Simulation summary

With r²SCAN, we obtain for ErFeSi (space group P4/nmm) a photon-energy span of the hyperbolic band of 0.00 eV, a metric chroma (C*) of 7, a lightness L* of 72, an a* (+ red, − green) of 5, a CIE 1976 colour parameter b* of 5 and a minimum plasma energy over polarizations of 1.82 eV.

With r²SCAN, we obtain for Cu2Pd4S (space group P4/mmm, tetragonal) a photon-energy span of the hyperbolic band of 0.00 eV, a metric chroma (C*) of 6, a lightness L* of 82, an a* (+ red, − green) of 2, a CIE 1976 colour parameter b* of 5 and a minimum plasma energy over polarizations of 3.58 eV.